Mo2S3Te (space group Ima2)
functional: DFT (PBE)
unit cell volume: 485.7 Å³
number of atoms in the cell: 24

ZrTiSe4 (space group P-4m2)
functional: DFT (PBE)
unit cell volume (6 atoms): 137.6 Å³

InGa2Al3As6 (space group P3m1)
functional: GFN1-xTB (tight binding)
volume of the conventional unit cell: 275.3 Å³
number of atoms in the cell: 12

MnPdNi2 (space group C2/m)
functional: SevenNet-0 (machine-learned potential)
unit cell volume (8 atoms): 101.1 Å³
volume per atom: 12.64 Å³

Zr3Ti5Cd4Au4 (space group Pm)
functional: DFT (PBEsol)
unit cell volume: 293.8 Å³
number of formula units Z: 1
volume per atom: 18.36 Å³

AgInTe2 (space group I-42d)
functional: PET-MAD-S 1.6 (machine-learned potential)
conventional cell volume: 544.8 Å³
number of formula units Z: 4

melilite-type Sr2CdGe2OS6
functional: r2SCAN+D4
volume of the unit cell: 575.3 Å³
number of atoms in the cell: 24

K2SnTe5 (space group I4/mcm)
functional: r2SCAN+rVV10
cell volume (32 atoms): 1102 Å³